Task: estimate the r²SCAN result for BaCuAl [Pnma].
Answer: size of the Cu NMR quadrupolar coupling C_Q 27.5 MHz, max. NQR freq. (Cu) 14.4 MHz, electric field gradient (EFG) V_zz at aluminum nuclei -2.38 ×10²¹ V/m², (V_xx − V_yy)/V_zz at the Al site 0.50, size of the Al NMR quadrupolar coupling C_Q 8.43 MHz and max. NQR freq. (Al) 2.42 MHz

Task: estimate the r²SCAN result for Ca2NiGa7 [P-4m2].
Answer: size of the Ni NMR quadrupolar coupling C_Q 2.53 MHz and max. NQR freq. (Ni) 1.27 MHz